DFT results

calcium silver copper chloride (CaAgCuCl4) [#123] / r2SCAN / density: 3.58 g/cm^3 / energy relative to competing phases: 185 meV atom⁻¹ / cohesive energy of the solid: 3.35 eV per atom
K2GeSe3 [#2] / r2SCAN / density: 3.36 g/cm^3 / energy relative to competing phases: -14 meV atom⁻¹ / cohesive energy of the solid: 3.21 eV per atom; vs experiment: density 3.48 g/cm³ (triclinic, directly measured density)
RuBe3 intermetallic [#107] / r2SCAN / density: 5.70 g/cm^3 / cohesive energy of the solid: 4.78 eV per atom / electronic DOS g(E_F): 0.049 per eV per atom
manganese aluminum oxide (MnAl2O4) [#62] / r2SCAN+U / density: 3.90 g/cm^3; vs experiment: MnAl2O4 (spinel, Fd-3m): density 4.04 g/cm³ (X-ray density)
covellite CuS / r2SCAN / density: 4.73 g/cm^3 / energy relative to competing phases: 8 meV atom⁻¹ / cohesive energy of the solid: 3.71 eV per atom / electronic DOS g(E_F): 0.28 per eV per atom; vs experiment: density 4.68 g/cm³ (covellite, specific gravity), cohesive energy 668 kJ/mol (heats of formation)
Cu3Te2Se [#44] / r2SCAN+rVV10 / density: 6.37 g/cm^3 / energy relative to competing phases: 31 meV atom⁻¹ / cohesive energy of the solid: 3.43 eV per atom / electronic DOS g(E_F): 0.68 per eV per atom
Ti4Fe3Rh intermetallic [#123] / r2SCAN / density: 7.07 g/cm^3
Ba5Bi3 intermetallic [#193] / r2SCAN+rVV10 / density: 6.18 g/cm^3 / energy relative to competing phases: -42 meV atom⁻¹ / cohesive energy of the solid: 3.50 eV per atom; vs experiment: density 6.31 g/cm³ (Mn5Si3 type, X-ray diffraction)
iron lead antimonide (FePb2Sb) [#12] / r2SCAN+rVV10 / density: 9.00 g/cm^3 / energy relative to competing phases: 68 meV atom⁻¹ / cohesive energy of the solid: 3.44 eV per atom / electronic DOS g(E_F): 0.41 per eV per atom
SnSrSeS [#8] / HSE06 / density: 4.642 g/cm^3 / nearest-neighbor distance averaged over all atoms: 2.781 Å / cell length a: 13.64 Å / length of lattice vector b: 6.067 Å / lattice parameter c: 6.119 Å / lattice angle β of the conventional cell: 116.2 deg
Zn5Ga4 intermetallic [#139] / r2SCAN (remark: elastically unstable) / density: 6.81 g/cm^3
amorphous Zr50Bi25W25 oxide / r2SCAN+rVV10 (remark: a learned potential made the glass) / density: 6.40 g/cm^3
BaLaCoGa6 intermetallic [#216] / r2SCAN / density: 6.63 g/cm^3 / energy relative to competing phases: 176 meV atom⁻¹ / cohesive energy of the solid: 3.46 eV per atom / electronic DOS g(E_F): 0.35 per eV per atom
Y3ZrCr6Mn2Al6C6 [Cm] / r2SCAN / density: 5.17 g/cm^3 / energy relative to competing phases: 19 meV atom⁻¹ / cohesive energy of the solid: 5.07 eV per atom / electronic DOS g(E_F): 0.38 per eV per atom
HfAl6MgSr6O18 [#148] / r2SCAN / density: 4.31 g/cm^3 / cohesive energy of the solid: 6.10 eV per atom
amorphous Si24.3Al16.2O32.7N26.8 / r2SCAN+rVV10 (remark: a learned potential made the glass) / density: 2.933 g/cm^3 / elastic modulus: 172.426 GPa / average coordination number of the cations: 4.128 / mean bond length ⟨d⟩: 1.752 Å / formation energy: -2.127 eV per atom
LaMg5Ga2 intermetallic [#71] / r2SCAN+rVV10 / density: 3.63 g/cm^3 / energy relative to competing phases: 32 meV atom⁻¹ / cohesive energy of the solid: 2.71 eV per atom / electronic DOS g(E_F): 0.35 per eV per atom
yttrium silver scandium sulfide (Y2Ag3ScS6) [#12] / r2SCAN / density: 4.63 g/cm^3
manganese germanide (Mn2Ge) [#194] / r2SCAN / density: 7.01 g/cm^3 / energy relative to competing phases: 29 meV atom⁻¹ / cohesive energy of the solid: 3.60 eV per atom / electronic DOS g(E_F): 0.41 per eV per atom
CrPd2Cu6 [C2/m] / PBEsol / density: 9.643 g/cm^3 / nearest-neighbor distance averaged over all atoms: 2.528 Å / cell length a: 11.05 Å / length of lattice vector b: 3.622 Å / lattice parameter c: 5.854 Å / lattice angle β of the conventional cell: 108.3 deg
Sc14Se6S15 [#11] / r2SCAN+rVV10 / density: 3.45 g/cm^3 / energy relative to competing phases: 50 meV atom⁻¹ / cohesive energy of the solid: 5.56 eV per atom
calcium ruthenium oxide (CaRu2O5) [#36] / r2SCAN / density: 6.29 g/cm^3 / energy relative to competing phases: 175 meV atom⁻¹ / cohesive energy of the solid: 5.18 eV per atom
hexagonal Ge2Sb2Te5 [#164] / r2SCAN+rVV10 / density: 6.25 g/cm^3 / energy relative to competing phases: 30 meV atom⁻¹ / cohesive energy of the solid: 2.97 eV per atom / electronic DOS g(E_F): 0.06 per eV per atom; vs experiment: density 6.441 g/cm³ (trigonal, X-ray density)
cadmium tin antimonide (CdSnSb2) [#115] / r2SCAN+rVV10 / density: 5.72 g/cm^3 / energy relative to competing phases: 19 meV atom⁻¹ / cohesive energy of the solid: 2.61 eV per atom / electronic DOS g(E_F): 0.06 per eV per atom